W2Si [Fddd, orthorhombic] | r²SCAN | stiffness matrix element C44 152 GPa | stiffness matrix element C55 157 GPa | stiffness matrix element C66 147 GPa